Task: estimate the GGA-PBEsol result for Ni<sub>6</sub>SnSb [P-6m2].
Answer: cell volume V 99.31 Å³ and number of formula units Z 1

Q: What does HSE12 give for CdTlCl [P4/nmm]?
A: The conventional cell volume is 187.5 Å³, the number of atoms in the cell is 6 and the volume per atom is 31.25 Å³.

Q: What does r²SCAN give for ordered AlSnSe<sub>0.5</sub>S<sub>1.5</sub> [Fmm2]?
A: The unit cell volume is 782.7 Å³ and the number of atoms in the cell is 32.

Task: estimate the r²SCAN result for Mg<sub>5</sub>Tl<sub>2</sub>In<sub>12</sub>Si<sub>5</sub>Sb<sub>4</sub>P<sub>20</sub> [C2].
Answer: unit-cell volume 2430 Å³ and number of formula units Z 2

Task: estimate the MACE-MPA-0 (machine-learned potential) result for GeSe<sub>2</sub> [Fdd2].
Answer: unit cell volume 2263 Å³ and number of atoms in the cell 72

Q: What does PET-MAD-S 1.6 (machine-learned potential) give for Al<sub>5</sub>As<sub>4</sub>Sb [R3m]?
A: The cell volume V (hexagonal axes) is 725.1 Å³ and the number of formula units Z is 3.

Q: What does SevenNet-l3i5+D3(BJ) (machine-learned potential) give for Zr2GeSiO8 [Pm]?
A: The unit cell volume (12 atoms) is 130.5 Å³.

Task: estimate the r²SCAN result for Li2B3O4F3 [P212121].
Answer: unit-cell volume (48 atoms) 520.8 Å³ and volume per atom 10.85 Å³

Task: estimate the r2SCAN+D4 result for Mg<sub>2</sub>CdI<sub>6</sub> [C2/m].
Answer: conventional cell volume (18 atoms) 641.5 Å³

Task: estimate the GGA-PBE result for Ti<sub>3</sub>SiO<sub>8</sub> [C2/m].
Answer: unit cell volume 239.8 Å³ and number of atoms in the cell 24

Task: estimate the GGA-PBEsol result for SOD-ZnO.
Answer: cell volume V 173.5 Å³ and number of atoms in the cell 12

Q: What does r2SCAN+U give for LiAg2CoF6 [C2/m]?
A: The unit-cell volume (Z = 2) is 233.0 Å³.

Task: estimate the SevenNet-0 (machine-learned potential) result for KNaAl<sub>2</sub>Si<sub>2</sub> [P4mm].
Answer: unit cell volume 144.2 Å³, number of formula units Z 1 and volume per atom 24.03 Å³

Q: What does r2SCAN+rVV10 give for Pd<sub>7</sub>Se<sub>2</sub> [P2<sub>1</sub>/c]?
A: The cell volume V (Z = 2) is 280.3 Å³.

Q: What does GGA-PBEsol give for Ni<sub>3</sub>Sn<sub>2</sub>O<sub>2</sub> [R-3m]?
A: The cell volume V (hexagonal axes, Z = 3) is 299.4 Å³.

Q: What does r2SCAN+U give for Sr2NdCu2NbO8 [I4/mcm]?
A: The volume of the conventional unit cell (56 atoms) is 709.0 Å³.

Q: What does GGA-PBEsol give for IrTe<sub>2</sub> [C2/m]?
A: The cell volume V is 428.2 Å³ and the number of formula units Z is 6.

Q: What does r2SCAN+rVV10 give for CsPbBiCl<sub>6</sub> [P312]?
A: The unit cell volume (9 atoms) is 336.1 Å³.

Q: What does r²SCAN give for ZrAsSe [Immm]?
A: The cell volume V is 247.9 Å³ and the number of atoms in the cell is 12.

Task: estimate the BEEF-vdW result for La4Cu6MnS10 [P-1].
Answer: cell volume V (21 atoms) 418.7 Å³ and volume per atom 19.94 Å³

Q: What does r2SCAN+rVV10 give for Ca<sub>3</sub>Ga<sub>2</sub>P<sub>4</sub> [C2/c]?
A: The volume of the conventional unit cell is 793.1 Å³, the number of formula units Z is 4 and the volume per atom is 22.03 Å³.

Task: estimate the r2SCAN+rVV10 result for NbSeO<sub>4</sub> [Pnma].
Answer: unit cell volume 678.7 Å³ and number of atoms in the cell 48

Task: estimate the r²SCAN result for Ta6NbGe [Pmm2].
Answer: volume of the unit cell (8 atoms) 142.1 Å³

Task: estimate the SOGGA result for ZrRh [Cmmm].
Answer: cell volume V (Z = 4) 136.5 Å³

Task: estimate the r²SCAN result for La<sub>3</sub>Mg<sub>3</sub>Ir<sub>2</sub>Pd [P-62m].
Answer: volume of the conventional unit cell (9 atoms) 205.9 Å³ and volume per atom 22.88 Å³

Q: What does MACE-MPA-0 (machine-learned potential) give for Co<sub>3</sub>RuPtNi<sub>3</sub> [Fmmm]?
A: The volume of the unit cell (64 atoms) is 771.7 Å³.

Task: estimate the r²SCAN result for Y2AuMg [Fm-3m].
Answer: cell volume (16 atoms) 395.0 Å³

Task: estimate the GGA-PBEsol result for MoPt<sub>3</sub>Cu<sub>2</sub> [P4/mmm].
Answer: unit cell volume (Z = 1) 82.75 Å³

Q: What does GGA-PBEsol give for CuAl<sub>2</sub>Se<sub>3</sub>I [Cm]?
A: The cell volume V (14 atoms) is 345.4 Å³.

Q: What does r²SCAN give for Rh<sub>3</sub>Ni<sub>3</sub>Cu<sub>2</sub>Al<sub>8</sub> [P4/mmm]?
A: The conventional cell volume (Z = 1) is 202.0 Å³ and the volume per atom is 12.62 Å³.

Q: What does r²SCAN give for Cs<sub>3</sub>Rb<sub>3</sub>AlF<sub>8</sub> [R-3m]?
A: The cell volume (hexagonal axes) is 1099 Å³, the number of formula units Z is 3 and the volume per atom is 24.42 Å³.

Q: What does r²SCAN give for In<sub>4</sub>GeSb<sub>2</sub>Se [I-42m]?
A: The volume of the conventional unit cell is 519.5 Å³, the number of formula units Z is 2 and the volume per atom is 32.47 Å³.